Simulation summary

[r2SCAN+U] monoclinic BaCo2Sn2O7 (C2/m), at 300 K: 3rd-order/2nd-order force ratio in percent for thermal displacements with classical statistics = 15, Γ_4ph as a percentage of Γ_total for heat-carrying phonons = 9, wave-like tunneling share of κL in percent = 13
[r2SCAN+rVV10] monoclinic As2S5 (C2/c), at 300 K: 3rd-order/2nd-order force ratio in percent for thermal displacements with classical statistics = 17, Γ_4ph as a percentage of Γ_total for heat-carrying phonons = 17, wave-like tunneling share of κL in percent = 17